First-principles data

Crystal  Symmetry  System  Functional  Remark  Result
Zr2S3Se  P3m1  -  GFN1-xTB (tight binding)  doubtful: it relaxed to a cell whose proportions differ from the given one's by over 8%  softest optical mode frequency at q = 0 (negative if unstable) 27.98 1/cm
tetragonal Ag3 Ba1 Ga1  I4mm, #107  -  DFT-PBEsol  -  softest optical mode frequency at q = 0 (negative if unstable) 18.83 1/cm
orthorhombic Ag1 F5 Ga1 Rb1  Pmmm, #47  fixed RbKGaF5 cell  DFT-PBEsol  -  softest optical mode frequency at q = 0 (negative if unstable) -74.01 1/cm; direction-averaged optical dielectric constant 2.264; mean long-wavelength refractive index 1.505
tetragonal Cr7 Mn1  I4/mmm, #139  -  DFT-r2SCAN  doubtful  softest optical mode frequency at q = 0 (negative if unstable) 183.1 1/cm
Sn6SiO8  F-43m  +3.38% shear strain between [110] and [001]  DFT-r2SCAN  -  softest optical mode frequency at q = 0 (negative if unstable) -47.36 1/cm; direction-averaged optical dielectric constant 4.936
tetragonal As4 Co1 Zr2  P-4m2, #115  -  PET-OMat-S (machine-learned potential)  -  softest optical mode frequency at q = 0 (negative if unstable) 79.84 1/cm
Sc3In3GaN7  R3m  -  DFT-r2SCAN  -  softest optical mode frequency at q = 0 (negative if unstable) 66.43 1/cm; direction-averaged optical dielectric constant 8.758; mean long-wavelength refractive index 2.959